Calculated properties

a fit to the RPA's screening (on r2SCAN's bands) gives AlPO4 (I-4) an inverse screening radius of 1.33 Å⁻¹.
a fit to the RPA's screening (on r2SCAN's bands) gives Mg3WO6 (R-3) an inverse screening radius of 1.38 Å⁻¹.
a fit to the RPA's screening (on r2SCAN's bands) predicts that Cs4Te3S3 (P21/m) has an inverse screening radius of 1.15 Å⁻¹.
a fit to the RPA's screening (on r2SCAN's bands) gives InAl2P3 (Cc) an inverse screening radius of 1.20 Å⁻¹.
a fit to the RPA's screening (on r2SCAN's bands) gives CaCd3O4 (Cmmm) an inverse screening radius of 1.43 Å⁻¹.
a fit to the RPA's screening (on r2SCAN's bands) gives C6H4O4N2·H2O (P-1) an inverse screening radius of 1.36 Å⁻¹.